Simulation summary

| Formula | Space group | Case | Method | Frequency below which heat is carried in 100 nm grains (50%) [cm-1] | Frequency below which heat is carried in 100 nm grains (90%) [cm-1] |
|---|---|---|---|---|---|
| Sr4AlRuO8 | #65 | at 600 K | DFT (r2SCAN) | 85 | 393 |
| half-Heusler ZrPdSn | - | at 600 K | DFT (r2SCAN) | 88 | 160 |
| Na2PdH4 | #139 | at 300 K | DFT (r2SCAN) | 70 | 156 |
| Nb2Ru3Sn2 | R3m | at 600 K | DFT (r2SCAN) | 87 | 187 |
| K2S2 | #189 | at 300 K | r2SCAN+rVV10 | 62 | 122 |
| Mg3V2O8 | #166 | at 600 K | DFT (r2SCAN) | 115 | 396 |
| Ca2NiTiO6 | #148 | at 300 K | r2SCAN+U | 183 | 385 |
| ZnIn2TeS3 | #10 | at 300 K | r2SCAN+rVV10 | 44 | 95 |
| Gd2O2Se | #164 | at 300 K | DFT (r2SCAN) | 89 | 145 |
| GaAl4P5 | #44 | at 300 K | DFT (r2SCAN) | 129 | 234 |
| Cu2ZnGeTe2S2 | #42 | at 300 K | DFT (r2SCAN) | 46 | 83 |
| MnGa2S4 | #111 | at 300 K | DFT (r2SCAN) | 68 | 122 |